Computed values

Task: estimate the PET-OMAD-S (machine-learned potential) result for Al7InN8 (space group P3m1).
Answer: conventional cell volume 176.9 Å³ and number of formula units Z 1